Calculated properties

Calculations on MoZnSb (I4mm) with PBEsol yield a bulk modulus of 149 GPa.